Measured properties

Co (fcc, Fm-3m, 4 atoms per cell, 298 K, metastable phase) | experimental | unit cell volume 44.81 Å³